Si₅GeN₈ [Cc, monoclinic] by PBEsol → unit-cell volume 610.9 Å³, number of atoms in the cell 56
L21 ScPd₂Al by vdW-DF2 → unit-cell volume (Z = 4) 281.4 Å³
KYHf₂Se₆ [Amm2, orthorhombic] by PET-OMat-S (machine-learned potential) → unit-cell volume (Z = 2) 580.3 Å³
InCrO₄Cl [C2/m, monoclinic] by r2SCAN+rVV10 → unit-cell volume 462.0 Å³, number of atoms in the cell 28
ZrWTe₈ [P422, tetragonal] by PBEsol → unit-cell volume (Z = 1) 286.5 Å³
SnGeC10 [P3m1] by PBEsol → unit-cell volume 108.0 Å³, number of atoms in the cell 12
Fe2OsAl [P42/mmc] by r2SCAN → unit-cell volume 103.4 Å³, number of formula units Z 2
ZrNb2O6 [P42/mnm] by r2SCAN → unit-cell volume (Z = 2) 220.3 Å³